r2SCAN+U run on tetragonal SrEuNiO2Br2 in I4mm, #107 finished: Weiss temperature = -30 K
BSE on r2SCAN run on rhombohedral BaSrO2 in R-3m, #166 finished: X-ray linear dichroism (XLD) at the oxygen K edge = 0.47 Mb, BSE core-exciton binding energy of the first O K-edge peak = -1.3 eV
r2SCAN + SOC run on monoclinic La2MgPdO6 in P2_1/c, #14, electron transport finished: thermoelectric power at 900 K and a carrier density of 1e+18 cm⁻³ = -787 uV/K, thermoelectric power at 900 K and a carrier density of 1e+19 cm⁻³ = -589 uV/K, thermoelectric power at 900 K and a carrier density of 1e+20 cm⁻³ = -391 uV/K, thermoelectric power at 900 K and a carrier density of 1e+21 cm⁻³ = -195 uV/K
r2SCAN run on monoclinic Ti3Rh2Pt2 in C2/m, #12 finished: Im ε_inter at ħω = 0.5 eV = 55, Im ε_inter at ħω = 0.75 eV = 46, Im ε_inter at ħω = 1 eV = 44, Im ε_inter at ħω = 1.25 eV = 32, Im ε_inter at ħω = 1.5 eV = 27, Im ε_inter at ħω = 2 eV = 27